Simulation summary

According to r²SCAN+rVV10, CdZn3O4 (space group Pmn21) has a unit-cell volume (16 atoms) of 202.6 Å³ and a volume per atom of 12.66 Å³.

According to r²SCAN, ScNiSi (space group Pnma) has a unit cell volume of 176.6 Å³ and a number of formula units Z of 4.

At the PET-OMat-S (machine-learned potential) level, ZrVSe4 (space group P4/mmm) shows a unit-cell volume (6 atoms) of 132.6 Å³ and a volume per atom of 22.10 Å³.

According to MACE-MPA-0 (machine-learned potential), CrNi4 (space group I4/m) has a unit-cell volume of 110.8 Å³ and a number of formula units Z of 2.

At the r²SCAN level, Ti$_{2}$Ni$_{8}$IrPtAl$_{4}$ (space group Pmmm) shows a unit cell volume (16 atoms) of 196.2 Å³ and a volume per atom of 12.26 Å³.

At the r²SCAN level, PbCdSn$_{2}$Se$_{2}$S$_{2}$ (space group C2/m) shows a unit cell volume (16 atoms) of 411.9 Å³.

According to r²SCAN, BaMgH4 (space group Cmcm) has a unit cell volume of 324.0 Å³, a number of atoms in the cell of 24 and a volume per atom of 13.50 Å³.

According to PBEsol, CuSi4 (space group Ccce) has a unit-cell volume (Z = 4) of 285.2 Å³.